## glassy La0.57Ti0.43O1.715
r2SCAN+rVV10 results
remark: a learned potential made the glass; this method failed its lab check; its conductivities tend to be low
AF thermal conductivity at 100 K: 0.394 W/(m·K)
AF thermal conductivity at 150 K: 0.536 W/(m·K)
AF thermal conductivity at 200 K: 0.639 W/(m·K)
AF thermal conductivity at 250 K: 0.711 W/(m·K)
AF thermal conductivity at 400 K: 0.826 W/(m·K)
AF thermal conductivity at 500 K: 0.861 W/(m·K)

## glassy Ge0.09As0.47Te0.44
r2SCAN+rVV10 results
remark: a learned potential made the glass; this method failed its lab check; its conductivities tend to be low
AF thermal conductivity at 100 K: 0.125 W/(m·K)
AF thermal conductivity at 150 K: 0.131 W/(m·K)
AF thermal conductivity at 200 K: 0.133 W/(m·K)
AF thermal conductivity at 250 K: 0.134 W/(m·K)
AF thermal conductivity at 400 K: 0.135 W/(m·K)
AF thermal conductivity at 500 K: 0.136 W/(m·K)

## glassy S0.6As0.4
r2SCAN+rVV10 results
remark: a learned potential made the glass; this method failed its lab check; its conductivities tend to be low
AF thermal conductivity at 100 K: 0.157 W/(m·K)
AF thermal conductivity at 150 K: 0.176 W/(m·K)
AF thermal conductivity at 200 K: 0.187 W/(m·K)
AF thermal conductivity at 250 K: 0.193 W/(m·K)
AF thermal conductivity at 400 K: 0.201 W/(m·K)
AF thermal conductivity at 500 K: 0.203 W/(m·K)

## amorphous Hf53Zr47 oxide
r2SCAN+rVV10 results
remark: a learned potential made the glass; this method failed its lab check; its conductivities tend to be low
AF thermal conductivity at 600 K: 1.05 W/(m·K)